First-principles data

- AlMo (C2/m): r²SCAN minimum distance from Mo to any other atom 2.623 Å